Computed values

NaCl-type ThGe(100) on a monoclinic TaAs2(10-1) substrate / r2SCAN+rVV10 / W_sep 1.47 J/m² / smallest cross-interface atomic separation 2.39 Å / junction contact potential -1.16 eV
HfTa5C3 (P31m) / r²SCAN / magnetic moment 0.00 μB per atom
CaSF (C2/m) / SOGGA / lowest zone-center optical phonon frequency (negative if imaginary) 77.43 cm^-1 / mean clamped-ion dielectric constant 3.857 / orientationally averaged refractive index in the long-wavelength limit 1.964
Rb3AuCl2 (Immm) / PBEsol / lowest zone-center optical phonon frequency (negative if imaginary) 39.19 cm^-1 / mean clamped-ion dielectric constant 2.859 / orientationally averaged refractive index in the long-wavelength limit 1.691
V2Te9 (C2/c) / r2SCAN+rVV10 / elastic tensor component C44 3.9 GPa / elastic tensor component C55 14.2 GPa / elastic tensor component C66 7.8 GPa / elastic tensor component C15 4.2 GPa / elastic tensor component C25 3.1 GPa / elastic tensor component C35 7.5 GPa
ZrTiRu (P4/nmm) / r²SCAN / computed bandgap energy 0.00 eV
V2FeNiIr2Al2 (P-4m2) / r²SCAN / V 3d electron count per atom (filled states) 3.9 / occupied V 3d band centre relative to E_F -2.64 eV / Fe 3d electron count per atom (filled states) 6.9 / occupied Fe 3d band centre relative to E_F -2.34 eV / Ni 3d electron count per atom (filled states) 8.8 / occupied Ni 3d band centre relative to E_F -2.51 eV
AlxGa1−xSb (x = 0.3125)/InAs, coherently strained to (110)-oriented AlP0.1875Sb0.8125 / HSE06 with spin–orbit coupling / conduction-band edge of InAs above that of Al0.3125Ga0.6875Sb -1.081 eV / valence-band edge of Al0.3125Ga0.6875Sb above that of InAs 0.538 eV / computed E_g(Al0.3125Ga0.6875Sb) 0.877 eV / computed E_g(InAs) 0.334 eV
C9H20N2O4 (P21) / r2SCAN+rVV10 / VB1–VB2 splitting 0.00 eV
MgHfPt2Sb2 (I-42d), electrons / r2SCAN with spin–orbit coupling (remark: The undoped crystal's own electrons and holes change the coefficient by 10 μV/K or more up to 10¹⁸ per cm³ at 300 K, up to 10¹⁹ at 600 K and up to 10²⁰ at 900 K, and the second set's often at heavier doping and lower temperature too. Those values, of which some even have their sign reversed, hang on the gap, and on giving electrons and holes the same relaxation time. HSE06 gives these bands a gap of 0.07 eV) / maximum power factor per unit relaxation time (PF/τ) at 300 K 2.3 ×10¹⁰ W/(m K² s) / maximum power factor per unit relaxation time (PF/τ) at 600 K 10 ×10¹⁰ W/(m K² s) / maximum power factor per unit relaxation time (PF/τ) at 900 K 25 ×10¹⁰ W/(m K² s)
Mn7InN2 (P4/mmm) / r²SCAN / volume per atom 13.1 Å³/atom
C5H7Cl2NO2 (P2_1/c) / r2SCAN+rVV10 / H–Cl nearest-neighbor distance 2.03 Å
Ta4NiAs (I422) / r²SCAN / reflectivity (450 nm) 51 % / reflectivity (550 nm) 49 % / reflectivity (633 nm) 51 % / reflectivity (650 nm) 52 %
AlB2-type YSi2(10-10) on a fcc Cu(100) substrate / r2SCAN+rVV10 / W_sep 2.73 J/m² / smallest cross-interface atomic separation 2.22 Å / junction contact potential -0.0379 eV
zinc-blende MgSe (F-43m) / PET-OMat-S (machine-learned potential) / total energy with respect to the NiAs structure type -27.08 meV/atom
La2NiNpS5 (Cmc2_1) / r²SCAN / N(E_F) with SOC 0.37 per eV per atom
Cu3V1.5As0.5O8 (P-1), random alloy / r²SCAN / volume per atom 11.9 Å³/atom
CaRhN (P42/mmc) / r²SCAN / heat of formation -0.72 eV per atom
NaBaLaBr6 (P3) / r2SCAN+D3(BJ) (remark: doubtful: it includes the strain energy of another functional's geometry) / heat of formation -2.48 eV per atom
PbSc2(SeO3)4 (P1) / r²SCAN / Se 4p electron count per atom (filled states) 2.1 / DOS-weighted average of E − E_VBM over occupied Se 4p states -4.85 eV / O 2p electron count per atom (filled states) 4.9 / DOS-weighted average of E − E_VBM over occupied O 2p states -2.70 eV
beta-magnesium pyrophosphate (C2/m), electrons / HSE06 with spin–orbit coupling / maximum power factor per unit relaxation time (PF/τ) at 300 K 2.9 ×10¹⁰ W/(m K² s) / maximum power factor per unit relaxation time (PF/τ) at 600 K 8.0 ×10¹⁰ W/(m K² s) / maximum power factor per unit relaxation time (PF/τ) at 900 K 14 ×10¹⁰ W/(m K² s)
Sr2NiPt3Al4 (P-4m2), (100)-oriented surface, terminated by SrPt2Al2 over SrNiPtAl2 / r²SCAN / work function 3.68 eV
lithium indium tungstate (C2/c) / r²SCAN / r2SCAN band gap without spin-orbit coupling 3.59 eV
InAl3GaBP6 (Cm) / GFN1-xTB (tight binding) / volume per atom 20.7 Å³/atom